DFT results

GaN4Sc3 (space group P-43m) was studied in DFT-PBE, where its unit-cell volume equals 111.2 Å³ and its number of formula units Z equals 1.
Within DFT-PBEsol, Nb2Se3 (space group P21/m) is found to have a volume of the unit cell (Z = 2) of 195.1 Å³.
A-site-ordered perovskite Cu3Mn4O12Y (space group Im-3) was studied in r2SCAN+U, where its unit cell volume (Z = 2) equals 382.4 Å³ and its volume per atom equals 9.560 Å³.
Within DFT-r2SCAN, Pb3SeTe5Zn3 (space group P3m1) is found to have a cell volume V (12 atoms) of 421.2 Å³.